Simulation summary

* GaLaSe3 (C2/m): r2SCAN+rVV10 mean Bader basin volume (La) 22.5 Å³, mean Bader basin volume (Ga) 14.1 Å³, mean Bader basin volume (Se) 31.7 Å³
* cubic pyrochlore AgSbO3: r²SCAN mean Bader basin volume (Ag) 21.3 Å³, mean Bader basin volume (Sb) 8.8 Å³, mean Bader basin volume (O) 12.7 Å³
* AgRu3La6 (P21/m): r²SCAN mean Bader basin volume (La) 26.8 Å³, mean Bader basin volume (Ru) 31.8 Å³, mean Bader basin volume (Ag) 35.5 Å³
* Rh5Ni5Fe2 (C2/m): r²SCAN mean Bader basin volume (Fe) 10.2 Å³, mean Bader basin volume (Ni) 10.9 Å³, mean Bader basin volume (Rh) 14.8 Å³
* Cs2WS4 (Pnma): r2SCAN+rVV10 mean Bader basin volume (Cs) 37.3 Å³, mean Bader basin volume (W) 15.2 Å³, mean Bader basin volume (S) 35.2 Å³
* EuPd2Si2 (I4/mmm): r²SCAN mean Bader basin volume (Eu) 18.1 Å³, mean Bader basin volume (Pd) 19.2 Å³, mean Bader basin volume (Si) 16.2 Å³
* C6H8CdN10O4 (C2/c): r2SCAN+rVV10 mean Bader basin volume (Cd) 16.6 Å³, mean Bader basin volume (C) 5.9 Å³, mean Bader basin volume (O) 16.3 Å³, mean Bader basin volume (N) 13.3 Å³, mean Bader basin volume (H) 4.1 Å³
* Au4Ag7Sb (C2/m): r²SCAN mean Bader basin volume (Ag) 16.5 Å³, mean Bader basin volume (Au) 19.8 Å³, mean Bader basin volume (Sb) 21.2 Å³
* RhSrP (P213): r²SCAN mean Bader basin volume (Sr) 18.8 Å³, mean Bader basin volume (Rh) 23.2 Å³, mean Bader basin volume (P) 21.5 Å³
* Pt2Ir2Rh (C2/m): r²SCAN mean Bader basin volume (Rh) 13.0 Å³, mean Bader basin volume (Ir) 14.8 Å³, mean Bader basin volume (Pt) 15.0 Å³
* Pu2NiCsSe4 (Cmcm): r2SCAN+rVV10 mean Bader basin volume (Cs) 34.5 Å³, mean Bader basin volume (Ni) 14.5 Å³, mean Bader basin volume (Pu) 21.9 Å³, mean Bader basin volume (Se) 32.4 Å³
* Be2CdSe3 (Fdd2): r²SCAN mean Bader basin volume (Cd) 20.4 Å³, mean Bader basin volume (Be) 2.5 Å³, mean Bader basin volume (Se) 32.5 Å³
* Rh2NiCaB (P4/mmm): r²SCAN mean Bader basin volume (Ca) 11.4 Å³, mean Bader basin volume (Ni) 13.5 Å³, mean Bader basin volume (Rh) 18.5 Å³, mean Bader basin volume (B) 7.3 Å³
* EuPbF7 (P21): r²SCAN mean Bader basin volume (Pb) 12.9 Å³, mean Bader basin volume (Eu) 14.3 Å³, mean Bader basin volume (F) 15.9 Å³
* PdCaF4 (I4/mcm): r²SCAN mean Bader basin volume (Ca) 11.5 Å³, mean Bader basin volume (Pd) 16.4 Å³, mean Bader basin volume (F) 13.1 Å³
* AuBa4I2Cl (P2/m): r2SCAN+rVV10 mean Bader basin volume (Ba) 31.5 Å³, mean Bader basin volume (Au) 49.4 Å³, mean Bader basin volume (I) 51.7 Å³, mean Bader basin volume (Cl) 33.1 Å³
* AcLa2K3Se6 (C2/m): r2SCAN+rVV10 mean Bader basin volume (K) 22.0 Å³, mean Bader basin volume (La) 22.5 Å³, mean Bader basin volume (Ac) 25.9 Å³, mean Bader basin volume (Se) 42.3 Å³
* Sn2AlAg8 (P-1): r²SCAN mean Bader basin volume (Ag) 18.3 Å³, mean Bader basin volume (Al) 13.2 Å³, mean Bader basin volume (Sn) 20.8 Å³
* CrZnKTe3 (P21/m): r2SCAN+rVV10 mean Bader basin volume (K) 22.4 Å³, mean Bader basin volume (Zn) 15.3 Å³, mean Bader basin volume (Cr) 12.7 Å³, mean Bader basin volume (Te) 41.9 Å³
* KLaGeS4 (P21): r2SCAN+rVV10 mean Bader basin volume (K) 21.7 Å³, mean Bader basin volume (La) 21.0 Å³, mean Bader basin volume (Ge) 12.2 Å³, mean Bader basin volume (S) 32.1 Å³
* CuMg14FeO16 (Pmmm): r2SCAN+U mean Bader basin volume (Cu) 9.3 Å³, mean Bader basin volume (Mg) 4.5 Å³, mean Bader basin volume (Fe) 8.3 Å³, mean Bader basin volume (O) 13.7 Å³
* PdCeGeH (P4/nmm): r²SCAN mean Bader basin volume (Ce) 20.2 Å³, mean Bader basin volume (Pd) 18.6 Å³, mean Bader basin volume (Ge) 19.9 Å³, mean Bader basin volume (H) 8.1 Å³
* La4O4Se3 (Amm2): r²SCAN mean Bader basin volume (La) 19.9 Å³, mean Bader basin volume (O) 14.6 Å³, mean Bader basin volume (Se) 31.7 Å³
* WOsCsO6 (Imma): r²SCAN mean Bader basin volume (Cs) 35.4 Å³, mean Bader basin volume (Os) 10.6 Å³, mean Bader basin volume (W) 8.6 Å³, mean Bader basin volume (O) 13.5 Å³